Computed values

HoIr<sub>2</sub>Si<sub>2</sub> (space group No. 129) / r²SCAN / states at Fermi level with spin-orbit coupling 0.43 per eV per atom
Ti<sub>2</sub>TaZn<sub>3</sub> (space group No. 123) / r²SCAN / states at Fermi level with spin-orbit coupling 0.46 per eV per atom / cohesive energy with spin-orbit coupling 3.72 eV/atom
Au4Sn2Bi3 (space group C2/m) / r2SCAN+rVV10 / states at Fermi level with spin-orbit coupling 0.42 per eV per atom
Dy<sub>3</sub>Ag<sub>4</sub>Sn<sub>4</sub> (space group No. 71) / r²SCAN / states at Fermi level with spin-orbit coupling 0.21 per eV per atom
Zr<sub>3</sub>Au<sub>2</sub>Zn<sub>7</sub> (space group No. 166) / r²SCAN / states at Fermi level with spin-orbit coupling 0.51 per eV per atom
MgPd2Sn (space group Fm-3m) / r²SCAN / states at Fermi level with spin-orbit coupling 0.34 per eV per atom
NiMnSnTe<sub>3</sub> (space group No. 63) / r2SCAN+rVV10 / states at Fermi level with spin-orbit coupling 0.35 per eV per atom
Na2PaTiS4 (space group P2/m) / r²SCAN / states at Fermi level with spin-orbit coupling 0.04 per eV per atom
MnPd<sub>6</sub>Pt (space group No. 225) / r²SCAN / states at Fermi level with spin-orbit coupling 0.96 per eV per atom
Ba<sub>2</sub>AlNpS<sub>6</sub> (space group No. 225) / r²SCAN / states at Fermi level with spin-orbit coupling 0.20 per eV per atom
MnIrZn2 (space group P4/mmm) / r²SCAN / states at Fermi level with spin-orbit coupling 0.45 per eV per atom / cohesive energy with spin-orbit coupling 3.42 eV/atom
CaAu<sub>2</sub>Si<sub>2</sub> (space group No. 129) / r²SCAN / states at Fermi level with spin-orbit coupling 0.34 per eV per atom
LaIrAl (space group No. 62) / r²SCAN / states at Fermi level with spin-orbit coupling 0.56 per eV per atom / cohesive energy with spin-orbit coupling 5.47 eV/atom
Pt<sub>2</sub>SbSe<sub>3</sub> (space group No. 164) / r²SCAN / states at Fermi level with spin-orbit coupling 0.31 per eV per atom
W<sub>2</sub>AlB<sub>2</sub> (space group No. 127) / r²SCAN / states at Fermi level with spin-orbit coupling 0.38 per eV per atom / cohesive energy with spin-orbit coupling 6.56 eV/atom
Nb<sub>4</sub>W<sub>3</sub>Mo (space group No. 47) / r²SCAN / states at Fermi level with spin-orbit coupling 0.57 per eV per atom
Ca2Ni3SnGe (space group Pmma) / r²SCAN / states at Fermi level with spin-orbit coupling 0.53 per eV per atom
Ta<sub>2</sub>Cr<sub>3</sub>Si (space group No. 194) / r²SCAN / states at Fermi level with spin-orbit coupling 0.31 per eV per atom / cohesive energy with spin-orbit coupling 5.31 eV/atom
Ti<sub>2</sub>NiSb<sub>2</sub> (space group No. 194) / r²SCAN / states at Fermi level with spin-orbit coupling 0.44 per eV per atom
Hf2ZnIn (space group P4/mmm) / r²SCAN / states at Fermi level with spin-orbit coupling 0.78 per eV per atom
Ba<sub>6</sub>NSe<sub>2</sub>I<sub>3</sub> (space group No. 12) / r2SCAN+rVV10 / states at Fermi level with spin-orbit coupling 0.45 per eV per atom
SrYBi (space group No. 139) / r2SCAN+rVV10 / states at Fermi level with spin-orbit coupling 0.53 per eV per atom
TaVIr<sub>2</sub> (space group No. 123) / r²SCAN / states at Fermi level with spin-orbit coupling 0.49 per eV per atom / cohesive energy with spin-orbit coupling 6.85 eV/atom
Sr<sub>2</sub>Pd<sub>4</sub>In<sub>3</sub>Bi (space group No. 115) / r²SCAN / states at Fermi level with spin-orbit coupling 0.40 per eV per atom
Ta<sub>2</sub>Co<sub>3</sub>Si (space group No. 194) / r²SCAN / states at Fermi level with spin-orbit coupling 0.92 per eV per atom / cohesive energy with spin-orbit coupling 6.00 eV/atom
La<sub>4</sub>AlSn<sub>3</sub> (space group No. 25) / r²SCAN / states at Fermi level with spin-orbit coupling 0.52 per eV per atom
Ba2MgAlTe5 (space group Cmc21) / r2SCAN+rVV10 / states at Fermi level with spin-orbit coupling 0.44 per eV per atom
Ni<sub>2</sub>Sn<sub>3</sub> (space group No. 167) / r²SCAN / states at Fermi level with spin-orbit coupling 0.53 per eV per atom
Ta2VMo6 (space group C2/m) / r²SCAN / states at Fermi level with spin-orbit coupling 0.47 per eV per atom
YU3P4 (space group Cmmm) / r²SCAN / states at Fermi level with spin-orbit coupling 0.79 per eV per atom
WPd<sub>4</sub>Pt (space group No. 10) / r²SCAN / states at Fermi level with spin-orbit coupling 0.71 per eV per atom
Ag<sub>2</sub>HgGeTe<sub>2</sub>S<sub>2</sub> (space group No. 42) / r2SCAN+rVV10 / states at Fermi level with spin-orbit coupling 0.00 per eV per atom